Simulation summary

When Sr7Ag2Al6F34 (#12) is calculated with r²SCAN+SOC, the valence-band spin splitting Δv is 0.00 meV, the linear-in-k valence-band spin-splitting parameter is 0.00 eV Å, the energy separation of the spin-split conduction bands is 0.00 meV and the spin-splitting coefficient α for conduction electrons is 0.00 eV Å. We ran hybrid DFT (HSE06) on BaSrNiWO6 (#216) and found that its calculated direct band gap is 4.67 eV, its calculated density is 7.37 g/cm3 and its formation energy ΔEcp relative to the most competing phases is 9 meV/atom. We ran DFT (r2SCAN) on wurtzite GaN (#186) and found that its longitudinal piezoelectric e constant maximised over direction is 0.75 C/m2, its maximum longitudinal piezoelectric coefficient d33* is 2.5 pC/N, its maximum piezoelectric strain constant in shear is 3.6 pC/N, its abs(dh) is 0.1 pC/N, its maximum longitudinal piezoelectric voltage coefficient g33* is 25.9 mV m/N and its highest electromechanical coupling constant K² (thickness mode) is 1.5 %. We ran r²SCAN+rVV10 on InGa3Te4 (#186) and found that its C11 is 72.9 GPa, its C12 is 20.0 GPa, its C13 is 9.4 GPa, its C33 is 29.1 GPa and its C44 is 9.2 GPa. When C15 LaRh2 is calculated with DFT (r2SCAN), the ħω_p is 3.69 eV, the √⟨v_F²⟩ is 4.83 ×10⁵ m/s and the figure of merit ρ0λ is 17.9 ×10⁻¹⁶ Ω m². We ran DFT (r2SCAN) on Mn4N3 (#139) and found that its B0 is 140 GPa. We ran DFT (r2SCAN) on CaPdPtGa5 (#44) and found that its average QTAIM charge of Ca is 1.44 e, its average QTAIM charge of Pd is -1.05 e, its average QTAIM charge of Pt is -1.47 e and its average QTAIM charge of Ga is 0.22 e. When Ba6RhPd2Ag (#146) is calculated with DFT (r2SCAN), the worst-axis ρ0λ is 65.0 ×10⁻¹⁶ Ω m² and the spin polarization P of the electric current is -9 %.